{"formula": "PtWSe4", "sg": "P2/m", "xc": "vdW-DF2", "unit cell volume [Å³]": 151.8, "number of atoms in the cell": 6}
{"formula": "Fe3CoB3", "sg": "Pmc21", "xc": "r²SCAN", "cell volume V (Z = 8) [Å³]": 476.0}
{"formula": "ZnTl2Se4", "sg": "I-42m", "xc": "GGA-PBEsol", "volume of the conventional unit cell [Å³]": 386.2, "number of atoms in the cell": 14, "volume per atom [Å³]": 27.59}
{"formula": "BeSbF5", "sg": "P21/c", "xc": "r2SCAN+rVV10", "cell volume (Z = 4) [Å³]": 385.3}
{"formula": "NaRhTe2", "sg": "P-3m1", "xc": "SCAN+rVV10", "conventional cell volume (Z = 1) [Å³]": 97.63}
{"formula": "isoferroplatinum (FePt3)", "xc": "DFT-LDA", "remark": "not the ground state", "cell volume (4 atoms) [Å³]": 55.86, "volume per atom [Å³]": 13.97}
{"formula": "Y2CuLiC", "sg": "P4/mmm", "xc": "PET-OMAD-S (machine-learned potential)", "conventional cell volume [Å³]": 92.45, "number of formula units Z": 1, "volume per atom [Å³]": 18.49}
{"formula": "RaPtCl6", "sg": "R-3m", "xc": "GGA-PBEsol", "volume of the unit cell (hexagonal axes, 24 atoms) [Å³]": 617.1}
{"formula": "Y4InGa3Al8", "sg": "I4/mmm", "xc": "HSEsol", "volume of the unit cell [Å³]": 609.7, "number of formula units Z": 2}
{"formula": "W6PtNi", "sg": "P4/mmm", "xc": "r²SCAN", "unit cell volume (Z = 1) [Å³]": 121.2}
{"formula": "Mn6Pd5Al7", "sg": "P-62m", "xc": "r²SCAN", "volume of the unit cell [Å³]": 268.7, "number of formula units Z": 1}
{"formula": "MgCdS2", "sg": "Pmc21", "xc": "PET-OMat-S (machine-learned potential)", "cell volume [Å³]": 196.6, "number of formula units Z": 2}
{"formula": "wurtzite SiGe", "sg": "P63mc", "xc": "MS0", "conventional cell volume [Å³]": 84.56, "number of formula units Z": 2, "volume per atom [Å³]": 21.14}
{"formula": "Ba3Zr2SnO9", "sg": "Cmmm", "xc": "rigid-ion Morse (force field)", "volume of the conventional unit cell (Z = 2) [Å³]": 436.0, "volume per atom [Å³]": 14.53}
{"formula": "YPd2Si", "sg": "Pnma", "xc": "r²SCAN", "cell volume (Z = 4) [Å³]": 280.3}
{"formula": "ordered GeSb2Se1.5Te2.5", "sg": "R3m", "xc": "rev-vdW-DF2", "cell volume (hexagonal axes, 42 atoms) [Å³]": 1223}
{"formula": "HfTe2 (hafnium ditelluride)", "sg": "P63mc", "xc": "r2SCAN+rVV10", "volume of the conventional unit cell [Å³]": 187.9, "number of formula units Z": 2}
{"formula": "NbW2Mo", "sg": "Immm", "xc": "HSE", "unit cell volume (8 atoms) [Å³]": 129.0}
{"formula": "BiInTe3", "sg": "R-3m", "xc": "r2SCAN+rVV10", "unit cell volume (hexagonal axes, Z = 6) [Å³]": 986.1, "volume per atom [Å³]": 32.87}
{"formula": "Cs2LuP2S7", "sg": "C2", "xc": "r2SCAN+rVV10", "volume of the unit cell [Å³]": 1272, "number of atoms in the cell": 48, "volume per atom [Å³]": 26.49}
{"formula": "WMo3Te8", "sg": "P-6m2", "xc": "rVV10", "unit cell volume [Å³]": 319.2, "number of formula units Z": 1, "volume per atom [Å³]": 26.60}
{"formula": "La6Zn4AlIn", "sg": "I4/mmm", "xc": "r²SCAN", "conventional cell volume [Å³]": 658.4, "number of formula units Z": 2}
{"formula": "PdAu3Sn6", "sg": "P3m1", "xc": "GGA-PBEsol", "unit cell volume [Å³]": 231.4, "number of atoms in the cell": 10}
{"formula": "LaNi2Zn3", "sg": "P6/mmm", "xc": "r²SCAN", "cell volume (Z = 1) [Å³]": 96.78}
{"formula": "HfZrSe4", "sg": "P-3m1", "xc": "r2SCAN+rVV10", "unit cell volume [Å³]": 152.5, "number of formula units Z": 1}
{"formula": "ordered CdS0.4Se0.6", "sg": "R3m", "xc": "rev-vdW-DF2", "volume of the unit cell (hexagonal axes, 30 atoms) [Å³]": 848.6}
{"formula": "YInW2N6", "sg": "P21/c", "xc": "r²SCAN", "cell volume (Z = 4) [Å³]": 588.4}
{"formula": "BTaO4", "sg": "F-43m", "xc": "SCAN", "volume of the conventional unit cell [Å³]": 435.5, "number of formula units Z": 4, "volume per atom [Å³]": 18.15}
{"formula": "BaCu2P2", "sg": "P4/nmm", "xc": "HISS", "unit cell volume [Å³]": 181.3, "number of atoms in the cell": 10, "volume per atom [Å³]": 18.13}
{"formula": "ordered SbSeBr0.5Cl0.5", "sg": "Cm", "xc": "DFT-LDA", "volume of the unit cell [Å³]": 656.1, "number of atoms in the cell": 24, "volume per atom [Å³]": 27.34}
{"formula": "BaS", "sg": "Pm-3m", "xc": "r²SCAN", "cell volume V [Å³]": 57.24, "number of atoms in the cell": 2, "volume per atom [Å³]": 28.62}
{"formula": "BeZnGa4SnGeP8", "sg": "Pmn21", "xc": "r²SCAN", "volume of the unit cell (Z = 2) [Å³]": 642.9}